Computed values

- CdAg2GeS4 in Pmn21: DFT-r2SCAN (remark: signs depend on the cell's orientation) SHG coefficient d33 29.6 pm/V, SHG coefficient d32 -10.1 pm/V, SHG coefficient d31 -0.85 pm/V